DFT results

crystal; symmetry; theory; result
La6Cu5Ga; Cmmm; r²SCAN; "CIE L* 79; CIELAB a* -1; b* 2; C* value in CIELAB color space 3"
HoTiSi; P4/nmm; r²SCAN; "CIE L* 75; CIELAB a* 2; b* -4; C* value in CIELAB color space 4"
EuSnI4; P2/m; r2SCAN+rVV10; "Eu 5d orbital occupancy per atom 1.3; Eu 4f orbital occupancy per atom 7.0; occupied Eu 4f band centre relative to the VBM -0.09 eV; Sn 5s orbital occupancy per atom 2.0; occupied Sn 5s band centre relative to the VBM -7.03 eV; Sn 5p orbital occupancy per atom 1.6"
In3Al3N5Sb; Cm; GGA-PBEsol; D(E) averaged from about 0.4 eV below to about 0.4 eV above EF 0.118 states/eV per atom